Sc$_{3}$Pd$_{2}$Zn (P4/mmm, #123) | r²SCAN | avg. Bader vol. (Sc) 11.3 Å³ | avg. Bader vol. (Pd) 25.4 Å³ | avg. Bader vol. (Zn) 23.4 Å³
CaTi$_{4}$Ir$_{5}$ (P4/mmm, #123) | r²SCAN | avg. Bader vol. (Ca) 12.4 Å³ | avg. Bader vol. (Ti) 8.7 Å³ | avg. Bader vol. (Ir) 22.1 Å³
Li$_{4}$Sn$_{3}$V$_{5}$O$_{16}$ (P1, #1) | r2SCAN+U | avg. Bader vol. (Li) 3.0 Å³ | avg. Bader vol. (Sn) 9.8 Å³ | avg. Bader vol. (V) 8.0 Å³ | avg. Bader vol. (O) 13.8 Å³
C$_{14}$H$_{13}$Cl$_{2}$NO$_{4}$ (P$\bar{1}$, #2) | r2SCAN+rVV10 | avg. Bader vol. (C) 9.1 Å³ | avg. Bader vol. (H) 5.8 Å³ | avg. Bader vol. (O) 15.7 Å³ | avg. Bader vol. (N) 12.9 Å³ | avg. Bader vol. (Cl) 29.5 Å³
V$_{9}$O$_{21}$(PO$_{4}$) (I$\bar{4}$, #82) | r²SCAN | avg. Bader vol. (V) 6.5 Å³ | avg. Bader vol. (P) 2.7 Å³ | avg. Bader vol. (O) 13.2 Å³
La$_{3}$Ni$_{7}$Cu$_{2}$ (R$\bar{3}$m, #166) | r²SCAN | avg. Bader vol. (La) 19.6 Å³ | avg. Bader vol. (Ni) 14.1 Å³ | avg. Bader vol. (Cu) 13.1 Å³
VOF$_{3}$ (P2$_{1}$/c, #14) | r2SCAN+rVV10 | avg. Bader vol. (V) 6.3 Å³ | avg. Bader vol. (O) 12.4 Å³ | avg. Bader vol. (F) 13.4 Å³
Mg$_{5}$Ga$_{6}$ (P6$_{3}$/mcm, #193) | r²SCAN | avg. Bader vol. (Mg) 7.6 Å³ | avg. Bader vol. (Ga) 29.1 Å³
IrAsTe$_{4}$ (P2/m, #10) | r2SCAN+rVV10 | avg. Bader vol. (Ir) 20.3 Å³ | avg. Bader vol. (As) 20.3 Å³ | avg. Bader vol. (Te) 28.5 Å³
Sr$_{3}$Ag$_{2}$Sb$_{4}$ (C2/m, #12) | r2SCAN+rVV10 | avg. Bader vol. (Sr) 20.6 Å³ | avg. Bader vol. (Ag) 22.9 Å³ | avg. Bader vol. (Sb) 38.5 Å³
Sr$_{3}$Au$_{4}$Zn$_{4}$ (Immm, #71) | r²SCAN | avg. Bader vol. (Sr) 19.5 Å³ | avg. Bader vol. (Au) 30.8 Å³ | avg. Bader vol. (Zn) 18.8 Å³
TlFeBr$_{3}$ (Pnma, #62) | r2SCAN+U+rVV10 | avg. Bader vol. (Tl) 29.3 Å³ | avg. Bader vol. (Fe) 12.1 Å³ | avg. Bader vol. (Br) 32.1 Å³
CoCu$_{14}$Ga (Amm2, #38) | r²SCAN | avg. Bader vol. (Co) 11.7 Å³ | avg. Bader vol. (Cu) 11.5 Å³ | avg. Bader vol. (Ga) 12.3 Å³
FeGaTeO$_{6}$ (P$\bar{3}$1c, #163) | r2SCAN+U | avg. Bader vol. (Fe) 8.0 Å³ | avg. Bader vol. (Ga) 6.8 Å³ | avg. Bader vol. (Te) 8.3 Å³ | avg. Bader vol. (O) 12.0 Å³
MgPd$_{12}$Pt$_{3}$ (P4/mmm, #123) | r²SCAN | avg. Bader vol. (Mg) 5.3 Å³ | avg. Bader vol. (Pd) 15.4 Å³ | avg. Bader vol. (Pt) 16.9 Å³
C$_{3}$H$_{8}$S$_{2}$ (P2$_{1}$/c, #14) | r2SCAN+rVV10 | avg. Bader vol. (C) 10.2 Å³ | avg. Bader vol. (H) 6.1 Å³ | avg. Bader vol. (S) 25.6 Å³
CuAg$_{2}$Au (P4/nmm, #129) | r²SCAN | avg. Bader vol. (Cu) 11.6 Å³ | avg. Bader vol. (Ag) 16.3 Å³ | avg. Bader vol. (Au) 19.5 Å³
Zn$_{2}$Ge$_{3}$O$_{8}$ (C2/m, #12) | r²SCAN | avg. Bader vol. (Zn) 9.9 Å³ | avg. Bader vol. (Ge) 6.1 Å³ | avg. Bader vol. (O) 12.1 Å³
Y$_{2}$PtZn (P2$_{1}$/m, #11) | r²SCAN | avg. Bader vol. (Y) 16.6 Å³ | avg. Bader vol. (Pt) 32.7 Å³ | avg. Bader vol. (Zn) 24.5 Å³
Tb3CuAl3Ge2 (P-62m) | r²SCAN | avg. Bader vol. (Tb) 17.6 Å³ | avg. Bader vol. (Cu) 21.3 Å³ | avg. Bader vol. (Al) 15.4 Å³ | avg. Bader vol. (Ge) 28.3 Å³
Zr$_{3}$CoP$_{2}$ (Pnma, #62) | r²SCAN | avg. Bader vol. (Zr) 15.1 Å³ | avg. Bader vol. (Co) 13.8 Å³ | avg. Bader vol. (P) 20.6 Å³
monoclinic CeRb3F7 (Cm) | r²SCAN | avg. Bader vol. (Rb) 26.2 Å³ | avg. Bader vol. (Ce) 15.4 Å³ | avg. Bader vol. (F) 17.2 Å³
TaOSe (P21/c) | r2SCAN+rVV10 | avg. Bader vol. (Ta) 12.1 Å³ | avg. Bader vol. (O) 13.1 Å³ | avg. Bader vol. (Se) 29.2 Å³
MnCr$_{2}$Se$_{2}$S$_{2}$ (F$\bar{4}$3m, #216) | r²SCAN | avg. Bader vol. (Mn) 14.7 Å³ | avg. Bader vol. (Cr) 10.3 Å³ | avg. Bader vol. (Se) 27.2 Å³ | avg. Bader vol. (S) 25.0 Å³
Ca$_{2}$MnPd$_{9}$ (P4/mmm, #123) | r²SCAN | avg. Bader vol. (Ca) 11.3 Å³ | avg. Bader vol. (Mn) 10.9 Å³ | avg. Bader vol. (Pd) 18.1 Å³
La$_{2}$NiPd$_{3}$Ga$_{4}$ (P$\bar{4}$m2, #115) | r²SCAN | avg. Bader vol. (La) 21.9 Å³ | avg. Bader vol. (Ni) 16.5 Å³ | avg. Bader vol. (Pd) 21.9 Å³ | avg. Bader vol. (Ga) 16.3 Å³
LaCuOS (P4/nmm, #129) | r²SCAN | avg. Bader vol. (La) 19.0 Å³ | avg. Bader vol. (Cu) 12.8 Å³ | avg. Bader vol. (O) 12.8 Å³ | avg. Bader vol. (S) 23.0 Å³
BaMgAg$_{2}$Au (Imm2, #44) | r²SCAN | avg. Bader vol. (Ba) 27.3 Å³ | avg. Bader vol. (Mg) 8.6 Å³ | avg. Bader vol. (Ag) 28.0 Å³ | avg. Bader vol. (Au) 32.6 Å³
BaMoF$_{7}$ (P2$_{1}$/m, #11) | r2SCAN+U | avg. Bader vol. (Ba) 23.5 Å³ | avg. Bader vol. (Mo) 8.9 Å³ | avg. Bader vol. (F) 13.8 Å³
C$_{16}$H$_{15}$N$_{3}$O$_{3}$S (P$\bar{1}$, #2) | r2SCAN+rVV10 | avg. Bader vol. (C) 10.0 Å³ | avg. Bader vol. (H) 6.2 Å³ | avg. Bader vol. (O) 17.1 Å³ | avg. Bader vol. (N) 13.4 Å³ | avg. Bader vol. (S) 5.4 Å³
Ba$_{2}$CrPuO$_{6}$ (Fm$\bar{3}$m, #225) | r2SCAN+U | avg. Bader vol. (Ba) 21.9 Å³ | avg. Bader vol. (Cr) 7.8 Å³ | avg. Bader vol. (Pu) 13.9 Å³ | avg. Bader vol. (O) 12.8 Å³
NaTl3Th2Se6 (C2/m) | r2SCAN+rVV10 | avg. Bader vol. (Na) 9.8 Å³ | avg. Bader vol. (Tl) 31.5 Å³ | avg. Bader vol. (Th) 22.4 Å³ | avg. Bader vol. (Se) 36.0 Å³